According to r2SCAN meta-GGA, HgTb (Pm3̄m) has a ħω_max of 14 meV.

At the r2SCAN meta-GGA level, Ag₃MgSc₄ (Pmmm) shows an absorption cross section per unit volume of a small sphere in water from 400 to 700 nm of 26 μm²/μm³ and an absorption cross section per unit volume of a small sphere in water from 700 to 1350 nm of 9.1 μm²/μm³.

At the rVV10 level, Te₄Ti₃Zr₃ (Amm2) (ε_[100] = -1%, uniaxial) (remark: doubtful) shows a density of electronic states g(E) within roughly 0.2 eV on either side of the Fermi level of 0.663 states/eV per atom.

According to SOGGA, aluminum phosphate (AlPO₄) (P2₁) (biaxially strained by +2.4% in the (001) plane) has an E(ε) − E(0) of 0.673 meV atom⁻¹ and an average in-plane stress (tensile positive) of 0.537 GPa.

At the r2SCAN meta-GGA level, F₆Fr₃Tl (P2₁/c) shows a distance to the convex hull of 0.0 meV atom⁻¹, a crystal density of 6.60 g/cm3 and a heat of formation with spin-orbit effects included of -2.584 eV per atom.

At the HSE06+D3 level, C2F4 (P21/c) (at 2 GPa) shows a CBM effective mass of 1.47 m_e.

According to r2SCAN meta-GGA, CuScSe₃Sn (Pnma) has a distance to the convex hull of 24 meV atom⁻¹, a cohesive energy E_c of 4.13 eV per atom, a crystal density of 5.41 g/cm3 and a heat of formation with spin-orbit effects included of -0.995 eV per atom.

At the r²SCAN+rVV10 level, AlCl₅ (Cm) shows a b-axis hole effective mass of 0.62 m_e and a hole effective mass m_h* at 6° from the (001) normal of 22 m_e.

According to r2SCAN meta-GGA, TiZn₂ (Fd3̄m) has a Ti 3d projected DOS at the Fermi level (states/eV per Ti atom) of 0.84 and a Zn 3d projected DOS at the Fermi level (states/eV per Zn atom) of 0.012.

At the r2SCAN meta-GGA level, Fe₄ScTa (F4̄3m) shows an abs(m_spin) on Sc (SOC) of 0.47 μB, an abs(m_spin) on Ta (SOC) of 0.86 μB, an abs(m_spin) on Fe (SOC) of 2.43 μB and a total spin magnetic moment with spin-orbit coupling of 7.26 μB per formula unit.

According to r2SCAN meta-GGA, As₂Ge₂Zr₅ (Cmce) has an EFG tensor eigenvalue V_zz for Ge of 7.38 ×10²¹ V/m², a Ge quadrupolar asymmetry parameter η_Q of 0.32, a size of the Ge NMR quadrupolar coupling C_Q of 35.0 MHz, a highest-frequency Ge NQR line of 5.78 MHz, an EFG tensor eigenvalue V_zz for As of 4.05 ×10²¹ V/m² and an As quadrupolar asymmetry parameter η_Q of 0.86.

At the r2SCAN meta-GGA level, H₅MnRb₂ (P4/mmm) shows an EFG tensor eigenvalue V_zz for Rb of 8.48 ×10²¹ V/m², a Rb quadrupolar asymmetry parameter η_Q of 0.51, a size of the Rb NMR quadrupolar coupling C_Q of 27.4 MHz, a highest-frequency Rb NQR line of 14.3 MHz, an EFG tensor eigenvalue V_zz for Mn of 1.19 ×10²¹ V/m² and a Mn quadrupolar asymmetry parameter η_Q of 0.00.

According to r²SCAN with HSE06 band edges, a F atom occupying an O lattice site in LiO₂Ta (P6₃/mmc) (remark: further charges may be stable) has a zero-phonon line for hole capture in charge state 0 of 1.39 eV, a reorganisation energy λ for hole capture by a centre of charge 0 of 0.86 eV, an avg. phonon energy (h⁺ capture at q = 0) of 43 meV, a lower bound on the Huang–Rhys factor S for hole capture in charge state 0 of 19.7 and a classical barrier for nonradiative hole capture in charge state 0 of 0.08 eV.

At the r²SCAN+rVV10 level, FeNbS₅ (P2₁/m) shows an average phonon frequency of 238 cm^-1, a Debye characteristic temperature from the first moment of the phonon spectrum of 457 K, a maximum phonon gap of 122 cm^-1, a vibrational zero-point energy of 44.3 meV atom⁻¹ and a heat capacity per unit mass at constant volume and 298 K of 0.499 kJ/(kg K).

At the DFT (PBEsol) level, Mg₃O₂Se (Immm) shows a formation energy from the elements of -1.97 eV per atom.

At the r2SCAN meta-GGA level, Ba4NiZn3 (Pmm2) shows a spectral reflectance R(λ) at 450 nm of 51 %, a spectral reflectance R(λ) at 550 nm of 57 %, a spectral reflectance R(λ) at 633 nm of 59 % and a spectral reflectance R(λ) at 650 nm of 59 %.

At the r2SCAN meta-GGA level, Ag6Zn2Ga (C2/c) shows a mean atoms-in-molecules (AIM) basin volume for Ag of 17.7 Å3, a mean atoms-in-molecules (AIM) basin volume for Zn of 13.6 Å3 and a mean atoms-in-molecules (AIM) basin volume for Ga of 15.3 Å3.

According to DFT (PBEsol), Sc2RhCu (Fm-3m) has an atomic volume of 16.4 A^3/atom.

According to r2SCAN meta-GGA, AgGa₃Y₄ (P4/mmm) has a shear modulus of 37.8 GPa, a Young's modulus of 96.3 GPa, a Poisson coefficient of 0.28, a crystal density of 6.05 g/cm3, a bulk modulus of 71.3 GPa and an A^U of 0.67.

According to DFT (PBEsol), CdCuOS (P4/nmm) (biaxially strained by -0.75% in the (100) plane) has a minimum optical phonon frequency ω_min at the Γ point (imaginary modes negative) of 23.34 cm^-1.

At the r²SCAN-L level, Ta₂W₃ (R3̄m) shows an atomic volume of 16.8 A^3/atom.

According to r2SCAN meta-GGA, Bi₂O₁₃P₄ (C2/c) has an O 2p PDOS per atom integrated over occupied states of 5.0 and a normalized first moment of the occupied O 2p projected density of states about the VBM of -2.87 eV.

At the r2SCAN meta-GGA level, the (100) surface of Ti3Ni4P4 (Pm) (ending in half a plane of Ti over Ni) shows an E_vac − E_F of 3.15 eV.

According to MS1, Ba3Y (Cmmm) has an atomic volume of 53.2 A^3/atom.